crystal & symmetry & theory & remark & average volume per atom [A^3/atom] \\
\hline
monoclinic Ni₅Cu₂ & C2/m, monoclinic & DFT-HSE06 & doubtful & 12 \\
orthorhombic TiCoB₃ & Cmcm, orthorhombic & DFT-r2SCAN & - & 8 \\
monoclinic HfTi₂S₆ & C2/m, monoclinic & r2SCAN+D3(BJ) & - & 20 \\
tetragonal W₃Ge & P4/mmm, tetragonal & DFT-HSE06 & - & 15 \\